DFT results

V(AsO4)F (C2/c) by r2SCAN+U+rVV10 → magnetic moment 0.1 μB/atom
BaYb2NiO5 (#71), +0.75% uniaxial deformation along [001] by r2SCAN meta-GGA (remark: 4f moments left out) → magnetic moment 0.2 μB/atom
MgLa2CrO6 (#148) by mBEEF → magnetic moment 0.2 μB/atom
NiMn3Sn2(PO4)6 (P1) by r2SCAN+U → magnetic moment 0.0 μB/atom
RbThTi2O6 (#221) by r2SCAN meta-GGA (remark: the magnetic order is undecided) → magnetic moment 0.1 μB/atom
V4GePN2 (P-6m2) by r2SCAN meta-GGA → magnetic moment 0.0 μB/atom
MgCoSi2O6 (Pbca) by r2SCAN+U → magnetic moment 0.0 μB/atom
Ni (Fm-3m) by optB88-vdW → magnetic moment 0.6 μB/atom [experiment: saturation moment per atom 0.606 μB (at absolute zero)]